Computed values

In2NbVO8 [P2] by WC -> CBM effective mass 2.22 m_e
Ca2Cu2ZrS5 [C2/m] by r2SCAN -> Ca a-axis RMS displacement at 298 K 0.112 Å, root mean square displacement (RMSD) of Ca along the crystallographic b axis at 298 K 0.092 Å, root-mean-square displacement of calcium along the c axis at 298 K 0.161 Å, Cu a-axis RMS displacement at 298 K 0.110 Å, root mean square displacement (RMSD) of Cu along the crystallographic b axis at 298 K 0.114 Å, root-mean-square displacement of copper along the c axis at 298 K 0.105 Å
SrSiN2 [P21/c], p-type carriers by r2SCAN+SOC -> (PF/τ)_max (300 K, abs(S) ≥ 100 μV/K) 10 ×10¹⁰ W/(m K² s)
SrMg5P4 [P-3m1] by r2SCAN -> C11 116 GPa, C12 50.1 GPa, C13 29.7 GPa, C33 110 GPa, C44 37.7 GPa, C14 -12.0 GPa
α-Al2O3 [R-3c], interstitial Li atom by HSE06 -> (+/0) thermodynamic transition level below the conduction band edge 0.05 eV
KMo3Se3 [P63/m] by HSE06+SOC -> intrinsic Saa(300 K) 14 uV/K, intrinsic Saa(600 K) 9 uV/K, intrinsic Saa(900 K) -40 uV/K, thermopower S (undoped, c direction, 300 K) -2 uV/K, thermopower S (undoped, c direction, 600 K) -3 uV/K, thermopower S (undoped, c direction, 900 K) -4 uV/K
CsLaSiO4 [P21/m] by r2SCAN -> valence-band separation Ev1 − Ev2 0.00 eV
GeTeSe [Pmm2] by r2SCAN+rVV10 -> interband imaginary permittivity ε″ at 0.5 eV 4.5, interband imaginary permittivity ε″ at 0.75 eV 1.6, interband imaginary permittivity ε″ at 1 eV 1.4, interband imaginary permittivity ε″ at 1.25 eV 1.8, interband imaginary permittivity ε″ at 1.5 eV 2.4, interband imaginary permittivity ε″ at 2 eV 6.3